According to r²SCAN, SrGeOS (Pbcm) has an avg. on-site spring constant k of Sr of 94 N/m, an avg. on-site spring constant k of Ge of 201 N/m, an avg. on-site spring constant k of O of 156 N/m and an avg. on-site spring constant k of S of 100 N/m.
According to r²SCAN, Cu2WO5 (C2/m) has an avg. on-site spring constant k of Cu of 180 N/m, an avg. on-site spring constant k of W of 1018 N/m and an avg. on-site spring constant k of O of 258 N/m.